PBEsol predicts that Cs3 Hg2 Rb3 Te3 Zn1 (Imm2) (remark: doubtful) has a harmonic mean of the directional hole effective masses of 1.349 m0. HSE06+SOC predicts that As1 Si1 Te3 (R-3) has a thermopower of the undoped material at 600 K assuming DOS-proportional scattering of -696 μV/K and a thermopower of the undoped material at 900 K assuming DOS-proportional scattering of -419 μV/K.